compound; functional; remark; result
cubic NaCl (100) covered by CsCl-type HoMg (100); r2SCAN+rVV10; this method failed a lab check: work of separation; work of separation 0.406 J/m²
triclinic HfZrO4 (001) [baddeleyite (001)] covered by orthorhombic WP2 (010); r2SCAN+rVV10; this method failed a lab check: work of separation; work of separation 0.91 J/m²
tetragonal Co2B (101) covered by monoclinic Ni3Sn4 (100); r2SCAN+rVV10; -; "work of separation 3.63 J/m²; shortest distance across 1.89 Å; contact potential -0.178 eV"
hexagonal Nd (0001) covered by cubic HfN (100); r2SCAN+rVV10; -; "work of separation 2.22 J/m²; shortest distance across 2.67 Å; contact potential -1.14 eV"
tetragonal BaTiO3 (110) covered by trigonal BaZnO2 (01-12); r2SCAN+rVV10; -; "work of separation 2.24 J/m²; shortest distance across 1.92 Å; interface dipole -0.69 eV"
Pmmm KAuO2(010) on C2/m Ga2O3(100); r2SCAN+rVV10; -; "work of separation 0.355 J/m²; shortest distance across 3.06 Å; interface dipole -1.04 eV"
rhombohedral NaInS2 (10-14) covered by α-Al (110); r2SCAN+rVV10; this method failed a lab check: work of separation; work of separation 0.699 J/m²
calcium ferrite-type SrIn2O4 (001) covered by cubic LaMg (110); r2SCAN+rVV10; this method failed a lab check: work of separation; work of separation 3.71 J/m²
P63/mmc MoS2(0001) on R-3m NaRhO2(0001); r2SCAN+rVV10; -; "work of separation 0.728 J/m²; shortest distance across 2.94 Å; interface dipole 2.77 eV"
tetragonal BaWO4 (101) covered by rhombohedral InSe (0001); r2SCAN+rVV10; -; "work of separation 0.23 J/m²; shortest distance across 3.12 Å; interface dipole 0.28 eV"
Fd-3m Ti2C(100) on Fm-3m TaC(100); r2SCAN+rVV10; -; "work of separation 4.68 J/m²; shortest distance across 2.09 Å; contact potential 0.0778 eV"
cubic CsPbF3 (100) covered by cubic BaSe (100), fit 3; r2SCAN+rVV10; -; "work of separation 0.483 J/m²; shortest distance across 2.60 Å; interface dipole 1.34 eV"
mullite-type Bi2Al4O9 (010) covered by face-centered cubic Au (111); r2SCAN+rVV10; this method failed a lab check: work of separation; work of separation 0.363 J/m²
cubic CsF (100) covered by face-centered cubic Au (100); r2SCAN+rVV10; this method failed a lab check: work of separation; work of separation 0.334 J/m²
rhombohedral Al2O3 (0001) covered by trigonal Er2O2Se (0001); r2SCAN+rVV10; -; "work of separation 1.38 J/m²; shortest distance across 1.80 Å; interface dipole 1.37 eV"
P4/nmm InBi(001) on I4/mmm Ba4As2O(101); r2SCAN+rVV10; this method failed a lab check: work of separation; work of separation 0.70 J/m²